compound  space group  case  functional  result
In<sub>2</sub>Se  P-3m1, No. 164  -  r²SCAN+rVV10  volume 26.7 Å³/atom
Sn<sub>3</sub>Pd<sub>2</sub>RhScY<sub>2</sub>  Amm2, No. 38  -  r2SCAN  wavelength (dip in reflectance) 440 nm; reflectance (dip in reflectance) 46 %
HfCu<sub>2</sub>SeS<sub>2</sub>  C2/m, No. 12  -  r2SCAN  distance to the next valence band 0.25 eV
Ni<sub>2</sub>RhCr  F222, No. 22  (001) in-plane biaxial strain of +1.2%  LAK  magnetic moment 0.31 μB/atom
Co<sub>5</sub>As  Cmmm, No. 65  -  PBEsol  lattice constant a 3.496 Å; lattice constant b 10.63 Å; lattice constant c 3.469 Å; density 9.522 g/cm³; mean distance to the nearest neighbour 2.416 Å
GaSc<sub>4</sub>GeO  Cmcm, No. 63  -  r2SCAN  magnetisation 0.085 T; spin polarisation at Fermi level 76 %
TaMgLaSrO<sub>6</sub>  P2<sub>1</sub>, No. 4  -  r2SCAN  bulk modulus 149 GPa
AlScCO  R-3m, No. 166  -  PBEsol  formation energy -1.77 eV/atom
PbSO3  P21/m  electrons  r²SCAN + spin-orbit coupling  Seebeck coefficient at 600 K (doping 1e+18 per cm³) -698 μV/K; Seebeck coefficient at 600 K (doping 1e+19 per cm³) -500 μV/K; Seebeck coefficient at 600 K (doping 1e+20 per cm³) -308 μV/K; Seebeck coefficient at 600 K (doping 1e+21 per cm³) -143 μV/K
NbI5  P21/c  -  r²SCAN+rVV10  mean Bader charge (Nb) 1.73 e; mean Bader charge (I) -0.35 e
Ni3CrSe2S2  Cmm2  -  r2SCAN  field gradient Vzz (S) -3.22 ×10²¹ V/m²; field gradient's asymmetry (S) 0.09; quadrupole coupling size (S) 5.41 MHz; highest NQR line (S) 2.71 MHz
Zn<sub>2</sub>PdCa  Pnma, No. 62  -  r2SCAN  absorption of a small sphere in water (400 to 700 nm) 25 μm²/μm³; absorption of a small sphere in water (700 to 1350 nm) 4.7 μm²/μm³
SrMgAu4Zn2  R-3m  -  r2SCAN  volume 19.9 Å³/atom
Sr<sub>2</sub>P<sub>4</sub>O<sub>12</sub>·6H<sub>2</sub>O  P-1, No. 2  -  r2SCAN  gap slope with pressure 82.0 meV/GPa; computed gap slope with log volume -3.40 eV; computed least direct gap slope with log volume -2.44 eV; hydrostatic bulk modulus 41.4 GPa
InPd<sub>5</sub>S  P4/mmm, No. 123  -  r2SCAN  absorption of a small sphere in water (400 to 700 nm) 18 μm²/μm³; absorption of a small sphere in water (700 to 1350 nm) 3.7 μm²/μm³
Hg<sub>2</sub>MgTe<sub>3</sub>  Cmc2<sub>1</sub>, No. 36  -  GW (G₀W₀@r²SCAN)  computed band gap 1.28 eV